First-principles data

With r2SCAN+U+rVV10, we obtain for monoclinic CuIBr (P2_1/c) a copper electric field gradient (V_zz) of 2.53 ×10²¹ V/m², a η_Q(Cu) of 0.88, an unsigned quadrupole coupling constant (QCC) of Cu of 13.4 MHz, a highest ν_NQR(Cu) of 7.54 MHz, an iodine electric field gradient (V_zz) of 92.4 ×10²¹ V/m² and a η_Q(I) of 0.45.